Computed values

Crystal  Symmetry  System  Theory  Result
BiTeI  P3m1  sheet, 2 layers  PBE+D3(BJ)  cleavage energy 0.32 J/m2
IrF3  R-3c  -  DFT (PBEsol)  hole eff. mass (directional harmonic avg.) 2.123 m0; G$_H$ 29.20 GPa; E$_{VRH}$ 76.09 GPa; stiffness matrix element C11 95.91 GPa; stiffness matrix element C12 33.38 GPa